First-principles data

We ran DFT-r2SCAN on La4AgTe3 in P2/c and found that its shear elastic modulus is 22 GPa and its elastic modulus (E) is 58 GPa.

We ran r2SCAN+rVV10 with HSE06 band edges on interstitial H in Sr2GaSiP in P21/m (in the growth that favours it most) and found that its E<sub>form</sub> (E<sub>F</sub> at midgap) is 0.89 eV.

When BiGeSbO<sub>6</sub> in P-31c is calculated with DFT-r2SCAN, the shortest Ge–O bond length is 1.90 Å, the shortest Sb–O bond length is 1.98 Å and the shortest Bi–O bond length is 2.39 Å.

When F on the O site (F<sub>O</sub>) in BaSiO<sub>3</sub> in P2<sub>1</sub>2<sub>1</sub>2<sub>1</sub> (4a site, fractional coordinates 0.24, 0.61, 0.83, growth limit where the defect forms most readily) is calculated with r2SCAN with HSE06 band edges, the E<sub>form</sub> (E<sub>F</sub> at midgap) is 0.19 eV.

When PtNbB in Cmcm is calculated with DFT-r2SCAN, the worst-axis ρ<sub>0λ</sub> is 24.8 ×10⁻¹⁶ Ω m².

When Os<sub>3</sub>AcTl<sub>2</sub>O<sub>12</sub> in R-3m is calculated with DFT-r2SCAN, the D(E<sub>F</sub>) with spin-orbit interaction is 0.38 per eV per atom.

We ran DFT-r2SCAN on Ir<sub>6</sub>MnW in P4/mmm and found that its CIE L* is 84, its CIE 1976 a* coordinate is -1, its yellowness (b*) is -1 and its metric chroma C*<sub>ab</sub> is 1.

When ThLaN<sub>2</sub>I in P2<sub>1</sub>/m (at 2 GPa) is calculated with MACE-MPA-0 (machine-learned potential), the cell volume per atom is 25.0 Å^3/atom.